Computed values

compound & symmetry & functional & result \\
\hline
LaPd2Cu & Pnma, No. 62 & r²SCAN & volume of the unit cell 299.2 Å³; number of formula units Z 4; volume per atom 18.70 Å³ \\
AgMoOF5 & P-1, No. 2 & rev-vdW-DF2 & volume of the unit cell (16 atoms) 247.5 Å³ \\
LiBO2 & Cc, No. 9 & GGA-PBEsol & volume of the unit cell (16 atoms) 153.4 Å³ \\
La3Ni4P4 & Immm, No. 71 & r²SCAN & volume of the unit cell (22 atoms) 380.8 Å³; volume per atom 17.31 Å³ \\
Ra2LuAsO6 & Fm-3m & r²SCAN & volume of the unit cell 560.4 Å³; number of atoms in the cell 40 \\
Cs2NiO3 & Cmcm & r2SCAN+U & volume of the unit cell 455.8 Å³; number of atoms in the cell 24 \\
CaInAlGe2 & P3m1, No. 156 & r²SCAN & volume of the unit cell 116.9 Å³; number of atoms in the cell 5; volume per atom 23.38 Å³ \\
GeS2 & Pna21, No. 33 & r²SCAN & volume of the unit cell (12 atoms) 287.6 Å³ \\
Zr2AlSb2 & P4/nmm, No. 129 & r2SCAN+rVV10 & volume of the unit cell 227.0 Å³; number of atoms in the cell 10 \\
TiPd4 & I4/m, No. 87 & r2SCAN+SOC & volume of the unit cell (10 atoms) 149.1 Å³; volume per atom 14.91 Å³ \\
LiCu15Al16Se24S8 & P1, No. 1 & B3LYP & volume of the unit cell (Z = 1) 1411 Å³ \\
KVS2O8 & C2/m, No. 12 & GGA-PBEsol & volume of the unit cell (24 atoms) 331.7 Å³ \\
YGe3 & Pm-3m, No. 221 & PET-OMAD-S (machine-learned potential) & volume of the unit cell 77.01 Å³; number of formula units Z 1; volume per atom 19.25 Å³ \\
ordered Cs0.5Na0.5Au & P4/mmm, No. 123 & GGA-PBE & volume of the unit cell 123.4 Å³; number of atoms in the cell 4 \\
Mg3CuAl3Ge2 & P-62m, No. 189 & r²SCAN & volume of the unit cell (Z = 1) 154.6 Å³ \\
Rb2TiClBr5 & I4mm, No. 107 & optB88-vdW & volume of the unit cell 558.0 Å³; number of atoms in the cell 18 \\